Computed values

Crystal	Space group	Case	Functional	Remark	Result	experiment
Ge2H6O2S	Cmcm, No. 63	ε_[010] = -2.25%, uniaxial	G0W0+BSE	-	binding energy of the lowest Q = 0 exciton 1.149 eV; lowest optically allowed excitonic transition energy 4.609 eV; refractive index at 589 nm including excitonic effects 1.776	-
zinc metavanadate	Amm2, No. 38	(001)-plane biaxial strain: +2%, cell clamped out of plane	HSE06+BSE	-	binding energy of the lowest Q = 0 exciton 1.447 eV; lowest optically allowed excitonic transition energy 2.183 eV	-
PbS2	-	(010) film, about 10 Å thick	HSE06+BSE	-	binding energy of the lowest Q = 0 exciton 0.391 eV; lowest optically allowed excitonic transition energy 0.929 eV	-
carbon disulfide	Cmce, No. 64	pressurized to 1.5 GPa	HSE06+BSE	-	binding energy of the lowest Q = 0 exciton 1.469 eV	-
C3H3BrO2	Cmc21	at 1 GPa	HSE06+BSE	-	binding energy of the lowest Q = 0 exciton 2.030 eV; lowest optically allowed excitonic transition energy 3.235 eV; optical absorption threshold at 10 per micron 3.101 eV	-
FrIn2Cl3	I4/mmm, No. 139	-	HSE06+BSE	-	binding energy of the lowest Q = 0 exciton 0.566 eV	-
Bi2O3	R3m	-	HSE06+BSE	-	binding energy of the lowest Q = 0 exciton 0.423 eV; lowest optically allowed excitonic transition energy 3.327 eV; refractive index at 589 nm including excitonic effects 2.601	Bi2O3 (P21/c): refractive index 2.45 (at 589 nm)
cesium bromide	P6_3/mmc, No. 194	hexagonal wurtzite as starting point	G0W0+BSE	-	binding energy of the lowest Q = 0 exciton 1.212 eV; lowest optically allowed excitonic transition energy 5.775 eV; refractive index at 589 nm including excitonic effects 1.560	CsBr (cubic, Pm-3m): refractive index 1.663 (single crystal, at 10000 nm, 298 K)
MgHgI2	P6_3/mmc, No. 194	-	HSE06+BSE	-	binding energy of the lowest Q = 0 exciton 0.746 eV; lowest optically allowed excitonic transition energy 2.840 eV; refractive index at 589 nm including excitonic effects 2.355	-
Sn2HgO2Cl2	C2/m, No. 12	-	HSE06+BSE	-	binding energy of the lowest Q = 0 exciton 0.548 eV; lowest optically allowed excitonic transition energy 2.952 eV; refractive index at 589 nm including excitonic effects 2.489	-
BCl	P4_2/nmc, No. 137	-	HSE06+BSE	-	binding energy of the lowest Q = 0 exciton 2.562 eV; lowest optically allowed excitonic transition energy 3.076 eV	-
magnesium cyanamide	R-3m, No. 166	(0001)-plane biaxial strain: +2%, cell clamped out of plane	G0W0+BSE	-	binding energy of the lowest Q = 0 exciton 1.314 eV; refractive index at 589 nm including excitonic effects 1.845	-
NaLuTe2	R-3m	-	HSE06+BSE	doubtful	binding energy of the lowest Q = 0 exciton 0.390 eV; lowest optically allowed excitonic transition energy 2.749 eV; refractive index at 589 nm including excitonic effects 3.280	-
RbY2InS4	P-6m2, No. 187	+1% isotropic strain within the (11-20) plane	HSE06+BSE	-	binding energy of the lowest Q = 0 exciton 0.414 eV; lowest optically allowed excitonic transition energy 2.655 eV; refractive index at 589 nm including excitonic effects 2.820	-
alpha-sodium carbonate	-	(0001)-plane biaxial strain: -1.5%, cell clamped out of plane	G0W0+BSE	-	binding energy of the lowest Q = 0 exciton 1.913 eV; refractive index at 589 nm including excitonic effects 1.565	unstrained Na2CO3 (phase not stated): refractive index 1.535 (at 589 nm, anisotropic crystal)
Mg3MoN4	Pmn21	+0.75% biaxial strain in the (010) plane	HSE06+BSE	-	binding energy of the lowest Q = 0 exciton 0.865 eV; lowest optically allowed excitonic transition energy 3.811 eV; refractive index at 589 nm including excitonic effects 2.426	-
Sr2SH2	P-3m1, No. 164	-	HSE06+BSE	-	binding energy of the lowest Q = 0 exciton 0.676 eV; lowest optically allowed excitonic transition energy 3.347 eV; optical absorption threshold at 10 per micron 3.259 eV; optical reflectivity at a wavelength of 589 nm 15.01 %; index of refraction at 589 nm 2.265	-
lithium tetrachlorogallate	I-4, No. 82	pressurized to 1 GPa	HSE06+BSE	-	binding energy of the lowest Q = 0 exciton 1.724 eV; lowest optically allowed excitonic transition energy 4.585 eV; refractive index at 589 nm including excitonic effects 1.810	-
krypton	Pm-3n, No. 223	pressurized to 1.5 GPa	HSE06+BSE	-	binding energy of the lowest Q = 0 exciton 1.389 eV; lowest optically allowed excitonic transition energy 7.038 eV; refractive index at 589 nm including excitonic effects 1.579	Kr (solid, Fm-3m) at ambient pressure: exciton binding energy 1.5 eV (Frenkel exciton, gap minus lowest exciton energy), refractive index 1.346 (at 546.1 nm, solid at the triple point)
beta-cristobalite silica	I-42d, No. 122	ε_[110] = +2%, uniaxial	HSE06+BSE	-	binding energy of the lowest Q = 0 exciton 1.322 eV; refractive index at 589 nm including excitonic effects 1.528	unstrained SiO2 (tridymite): refractive index 1.47 (at 589 nm); unstrained SiO2 (α-quartz, P3121): exciton binding energy 0.6 eV (single crystal, approximate, absorption edge minus first exciton peak)
ilmenite-type LiNbO3	R-3	+1% biaxial strain in the (11-20) plane	HSE06+BSE	-	binding energy of the lowest Q = 0 exciton 1.003 eV; lowest optically allowed excitonic transition energy 4.593 eV; refractive index at 589 nm including excitonic effects 2.191	unstrained LiNbO3 (R3c): refractive index 2.21 (at 1550 nm)
HgMoF6	R-3m, No. 166	-	HSE06+BSE	-	binding energy of the lowest Q = 0 exciton 0.280 eV; lowest optically allowed excitonic transition energy 0.471 eV	-
aluminum niobate	F-43m, No. 216	-	HSE06+BSE	-	binding energy of the lowest Q = 0 exciton 2.886 eV; lowest optically allowed excitonic transition energy 4.160 eV; refractive index at 589 nm including excitonic effects 1.655	-
MgSnF6	Fm-3m	at 16 GPa	HSE06+BSE	-	binding energy of the lowest Q = 0 exciton 2.484 eV; lowest optically allowed excitonic transition energy 6.837 eV; refractive index at 589 nm including excitonic effects 1.426	-